DFT results

Calculations on Ce3AlCrS7 in P6_3, No. 173 with DFT (r2SCAN) yield an on-site magnetic moment m_Ce of 1.04 Bohr magnetons and an on-site magnetic moment m_Cr of 3.35 Bohr magnetons.
Calculations on N on O's site in CuBO2 in I-42d (in the growth that favours it most) with r2SCAN with HSE06 band edges yield a defect formation energy of the -1 charge state for EF at the valence band edge of 3.36 eV.
With r2SCAN+rVV10, we obtain for CaI2(0001) [P-3m1]/BaI2(001) [Pnma] a work of interfacial separation of 0.149 J/m^2, a d_min (film–substrate) of 3.72 Å and an interfacial dipole of -0.265 eV.
Calculations on h-yttrium manganite in P6_3cm, No. 185 with r2SCAN+U and HSE06 yield a highest polar LO phonon frequency of 774 1/cm.
With HSE06 + spin-orbit coupling, we obtain for conduction electrons in ZrSnO4 in I4_1/a, No. 88 a Seebeck coefficient at 600 K and a carrier concentration of 1e+18 cm⁻³ of -496 μV K⁻¹, a Seebeck coefficient at 600 K and a carrier concentration of 1e+19 cm⁻³ of -301 μV K⁻¹, a Seebeck coefficient at 600 K and a carrier concentration of 1e+20 cm⁻³ of -128 μV K⁻¹ and a Seebeck coefficient at 600 K and a carrier concentration of 1e+21 cm⁻³ of -68 μV K⁻¹.
Calculations on V4CrGa4 in I4/mmm, No. 139 with DFT (r2SCAN) yield an electronic density of states at the Fermi level N(EF) of 0.57 per eV per atom.
With hybrid DFT (HSE06), we obtain for InGaYP3 in P6_3mc, No. 186 a theoretical band gap of 1.37 eV.
With DFT (r2SCAN), we obtain for La3Co3Ga in Cmcm, No. 63 an electronic density of states at the Fermi level N(EF) of 0.61 per eV per atom.
Calculations on Cd3Hg4Se2Te5 in R3m, No. 160 with DFT (r2SCAN) yield a V/N of 33.6 Å^3/atom.
Calculations on CdBeSe2 in I-42d, No. 122 with DFT (r2SCAN) (remark: signs depend on the cell's orientation) yield a Pockels coefficient r63 of -2.46 pm/V and a Pockels coefficient r41 of -1.69 pm/V.
Calculations on Fr2NaInBi2 in Ibam, No. 72 with r2SCAN+rVV10 yield a mean Bader atomic volume of francium of 48.9 Å3, a mean Bader atomic volume of sodium of 11.2 Å3, a mean Bader atomic volume of indium of 27.5 Å3 and a mean Bader atomic volume of bismuth of 56.2 Å3.
Calculations on the Ca(H2SO4)2(HSO4)2 (010) surface in P-1, No. 2 (top layer 2 H (out of H2O2), then 2 O (out of H2O2) and O) with r2SCAN+rVV10 yield a surface relaxation Δz of the outer H atoms (relative to the slab center, outward positive) of -1.02 Å.
Calculations on zirconium aluminum scandium oxide glass (Zr0.54Al0.23Sc0.23O1.77) with r2SCAN+rVV10 (remark: a learned potential made the glass; this method failed its lab check; its conductivities tend to be low) yield an AF thermal conductivity at 100 K of 0.503 W m⁻¹ K⁻¹, an AF thermal conductivity at 150 K of 0.742 W m⁻¹ K⁻¹, an AF thermal conductivity at 200 K of 0.916 W m⁻¹ K⁻¹, an AF thermal conductivity at 250 K of 1.04 W m⁻¹ K⁻¹, an AF thermal conductivity at 400 K of 1.24 W m⁻¹ K⁻¹ and an AF thermal conductivity at 500 K of 1.30 W m⁻¹ K⁻¹.
With r2SCAN shifted to the HSE06 gap, we obtain for Sr2ScSbO6 in C2/m, No. 12 a direct absorption onset at α = 1 μm⁻¹ of 6.44 eV, a theoretical absorption onset energy minus bandgap of 0.83 eV, a direct absorption onset at α = 10 μm⁻¹ of 6.68 eV, an absorption coefficient at 589 nm from direct transitions of 0.00 per μm and an ideal solar cell efficiency η (thickness L = 0.5 μm, direct absorption) of 0.0 %.
Calculations on Ac2CdRuO6 in P2_1/c, No. 14 with DFT (r2SCAN) yield a size of the spin moment per ruthenium atom with spin-orbit interaction included of 1.15 Bohr magnetons and a net spin moment with SOC of 1.99 μB per formula unit.
Calculations on CrMn2Ni in Fm-3m, No. 225 with DFT (r2SCAN) (remark: doubtful: the run may have ended in a false, metastable or unconverged electronic or spin state) yield a formation energy of 0.22 eV per atom.
With DFT (r2SCAN), we obtain for Zn2PdO4 in P4_122, No. 91 (at T = 300 K) a 100 × F_cubic/F_harmonic at classical thermal displacements of 15, a percentage contribution of four-phonon processes to the scattering of heat-carrying phonons of 6 and an off-diagonal contribution to lattice thermal conductivity in percent of 2.
Calculations on TaNiPt in Ama2, No. 40 with DFT (r2SCAN) yield a modulus of elasticity in shear of 80.7 GPa, a Young's modulus of elasticity of 219 GPa, a transverse contraction ratio of 0.35, a mass per unit volume of 16.5 g/cm^3, a bulk modulus of 249 GPa and a universal anisotropy factor AU of 1.5.
With DFT (r2SCAN), we obtain for LaIr3 in R-3m, No. 166 a dν/dP of the highest-wavenumber mode of 2.3 cm-1/GPa, a mode Grüneisen parameter γ of the highest optical phonon of 2.06, a lowest Grüneisen parameter among modes from 50 cm-1 upward of -1.1 and a K0 of 199 GPa.
Calculations on CuAgIn2 in Amm2, No. 38 with DFT (r2SCAN) yield a formation energy of 0.03 eV per atom.
With r2SCAN with HSE06 band edges, we obtain for oxygen-site fluorine (FO) in Bi14O16(SeO4)5 in C2, No. 5 (equilibrated with the material's decomposition phases, lattice site 4c (0.23, 0.22, 0.31)) a defect formation energy of the +1 charge state for EF at the valence band edge of -1.46 eV, a defect formation energy of the 0 charge state for EF at the valence band edge of 1.13 eV and a defect formation energy of the -1 charge state for EF at the valence band edge of 2.20 eV.
With r2SCAN shifted to the HSE06 gap, we obtain for Pb4Sn2Ta2O13 in Imm2, No. 44 a theoretical absorption onset energy minus bandgap of 0.74 eV, a direct absorption onset at α = 10 μm⁻¹ of 4.08 eV, an absorption coefficient at 589 nm from direct transitions of 0.00 per μm and an ideal solar cell efficiency η (thickness L = 0.5 μm, direct absorption) of 2.4 %.
Calculations on Y3NiAl3 in C2/m, No. 12 with DFT (r2SCAN) yield a formation energy of -0.49 eV per atom.
Calculations on cubic iron(II,III) oxide (+1.5% uniaxial deformation along [001]) with SevenNet-0 (machine-learned potential) yield a lowest Γ-point phonon frequency excluding acoustic modes (imaginary reported as negative) of -435.5 1/cm.
With DFT (PBEsol), we obtain for SrMg2NiF8 in P2/m, No. 10 (parallel spins) a length of lattice vector a of 4.878 Å, a lattice parameter b of 6.443 Å, a unit-cell parameter c of 4.883 Å, a mass per unit volume of 3.755 g/cm^3 and an average nearest-neighbor distance ⟨dNN⟩ of 2.033 Å.
With r2SCAN+U and HSE06, we obtain for RbFeCl3·2H2O in Pcca, No. 54 a static relative permittivity of 8.9.
With r2SCAN + spin-orbit coupling, we obtain for Mn2NiRhN in P4/mmm, No. 123 a MCA constant of -1.65 MJ/m³ and a MCA energy of -0.30 meV per magnetic atom.
With r2SCAN+U, we obtain for CaInMoF6 in P-31c a net magnetization of 0.33 Bohr magnetons per atom.
Calculations on CsCu2BiCl6 in R-3, No. 148 with DFT (r2SCAN) yield a length of lattice vector a of 6.874 Å, a unit-cell parameter c of 24.38 Å, a mass per unit volume of 3.404 g/cm^3, an average nearest-neighbor distance ⟨dNN⟩ of 2.398 Å, a smallest first-neighbour distance of copper of 2.221 Å and a longest center-to-vertex distance in the Cu coordination polyhedron of 2.221 Å.
Calculations on ScHfCoNi in F-43m, No. 216 ([001]–[110] shear strain: +2.25%) with TASK yield a density of electronic states g(E) within roughly 0.2 eV on either side of the Fermi level of 0.712 states/eV per atom and a mean magnitude of the group velocity on the Fermi surface of 4.726 10⁵ m/s.
Calculations on holes in alpha-Zn3(PO4)2 in C2/c with r2SCAN + spin-orbit coupling yield a Seebeck coefficient at 300 K and a carrier concentration of 1e+18 cm⁻³ of 674 μV K⁻¹, a Seebeck coefficient at 300 K and a carrier concentration of 1e+19 cm⁻³ of 475 μV K⁻¹, a Seebeck coefficient at 300 K and a carrier concentration of 1e+20 cm⁻³ of 280 μV K⁻¹ and a Seebeck coefficient at 300 K and a carrier concentration of 1e+21 cm⁻³ of 108 μV K⁻¹.
With DFT (r2SCAN), we obtain for the MgCu2/4H-SiC(000-1) interface an interface energy E_int of 1.57 J/m^2.